First-principles data

Sc2Ru12P7 in P-6 | anisotropic Eliashberg theory in r2SCAN | superconducting temperature by anisotropic Eliashberg theory in r2SCAN 0.9 K